Calculated properties

Hf<sub>3</sub>CBi [Cmcm] by DFT-r2SCAN => mean surface energy of the equilibrium shape 1.34 J/m², share of the equilibrium shape on its main form of face 32 %, flatness of the equilibrium shape 1.38, elongation of the equilibrium shape 1.27, sphericity of the equilibrium shape 0.90, formation energy of a 5 nm particle -0.369 eV per atom
Zr<sub>3</sub>Si<sub>3</sub>TeSe<sub>2</sub> [Cmm2] by r2SCAN+rVV10 => mean surface energy of the equilibrium shape 0.61 J/m², share of the equilibrium shape on its main form of face 71 %, flatness of the equilibrium shape 5.34, elongation of the equilibrium shape 1, sphericity of the equilibrium shape 0.61, formation energy of a 5 nm particle -0.962 eV per atom
TiNb4In [Cmmm] by DFT-PBEsol => mean surface energy of the equilibrium shape 2.14 J/m², share of the equilibrium shape on its main form of face 34 %, flatness of the equilibrium shape 1.15, elongation of the equilibrium shape 1.01, sphericity of the equilibrium shape 0.94, formation energy of a 5 nm particle 0.227 eV per atom
BaO [P6<sub>3</sub>/mmc] by DFT-r2SCAN => mean surface energy of the equilibrium shape 0.63 J/m², share of the equilibrium shape on its main form of face 37 %, flatness of the equilibrium shape 1, elongation of the equilibrium shape 1.22, sphericity of the equilibrium shape 0.95, formation energy of a 5 nm particle -2.644 eV per atom